We ran r2SCAN+U on Zn3Mn2Si4O14 (C2/c) and found that its VB effective density of states at 300 K is 4.8e+20 cm⁻³, its ΔE to next VB (same spin) is 0.12 eV and its absolute energy difference between the majority- and minority-spin VBMs is 0.76 eV.
We ran r2SCAN meta-GGA on potassium tantalum niobium oxide (K3Ta2NbO9) (#65) and found that its average volume per atom is 12.7 Å³ per atom.
When an oxygen vacancy defect in strontium niobium oxide (SrNb2O6) (#14) (Wyckoff 4e, fractional coordinates (0.25, 0.14, 0.37), defect formation energy minimized over allowed chemical potentials) is calculated with r2SCAN with HSE06 band edges (remark: further charges may be stable), the formation energy (charge +2, Fermi level at VBM) is -6.11 eV and the formation energy (charge +1, Fermi level at VBM) is -2.04 eV.
We ran r2SCAN+rVV10 on potassium gold vanadium sulfide (K2AuVS4) (#70) and found that its ⟨V_Bader⟩(K) is 22.4 Å^3, its ⟨V_Bader⟩(Au) is 24.5 Å^3, its ⟨V_Bader⟩(V) is 9.4 Å^3 and its ⟨V_Bader⟩(S) is 31.0 Å^3.
When SiC (#187) is calculated with HSE06 hybrid DFT, the theoretical minimum direct band gap is 2.818 eV. Measurements on SiC (3C, F-43m) find a smallest direct gap of 5.8 eV (X5v-X1c critical point transition, assigned with band calculation, reflectivity).
We ran r2SCAN+rVV10 on amorphous Sn39Zn39Ga22 oxide (remark: a learned potential made the glass; this method failed its lab check; its conductivities tend to be low) and found that its Allen–Feldman κ at 100 K is 0.464 W/(m K), its Allen–Feldman κ at 150 K is 0.615 W/(m K), its Allen–Feldman κ at 200 K is 0.719 W/(m K), its Allen–Feldman κ at 250 K is 0.790 W/(m K), its Allen–Feldman κ at 400 K is 0.901 W/(m K) and its Allen–Feldman κ at 500 K is 0.934 W/(m K).
When Y3NiGa3Sn2 intermetallic (#189) is calculated with r2SCAN meta-GGA, the interband contribution to ε_2 at 0.5 eV is 23, the interband contribution to ε_2 at 0.75 eV is 17, the interband contribution to ε_2 at 1 eV is 24, the interband contribution to ε_2 at 1.25 eV is 26, the interband contribution to ε_2 at 1.5 eV is 25 and the interband contribution to ε_2 at 2 eV is 25.
We ran r2SCAN+rVV10 on orthorhombic Mo2C (101)/rhombohedral KHoS2 (0001) (remark: this method failed a lab check: work of separation) and found that its interface separation energy is 0.739 J/m².
We ran r2SCAN with HSE06 band edges on interstitial Mn in AgMnO4 (P21/c) and found that its charge-state transition level (+2/+1) referenced to the VBM is 0.56 eV, its charge-state transition level (+2/+1) under the CBM is 0.88 eV and its charge-state transition level (+1/0) referenced to the VBM is 0.92 eV.
We ran OFR2 on Ta2Ru2PtCo3 intermetallic (#12) and found that its DOS within ~0.2 eV of E_F is 0.896 states/eV per atom.
We ran r2SCAN meta-GGA on YZnPb intermetallic (#194) ((11-20)-plane biaxial strain: -2.25%) and found that its strain along the (11-20) plane normal is 1.520 %.
We ran HSE06 hybrid DFT on Ta on Bi's site in BiTaO4 (Pnna) and found that its charge-state transition level (-1/-2) referenced to the VBM is 3.73 eV and its charge-state transition level (-1/-2) under the CBM is 0.72 eV.